- P$_{2}$O$_{5}$(100) with a SiO$_{2}$(100) [I$\bar{4}$2d] overlayer: r²SCAN+rVV10 ideal work of separation 0.657 J m-2, shortest interfacial contact distance 1.66 Å, potential step due to the interface dipole -2.74 eV
- ScCoSi2 [Immm]: r2SCAN meta-GGA real part of the relative permittivity at 633 nm 5.4, absorptive part ε$_{2}$ of the complex permittivity for 633 nm light 15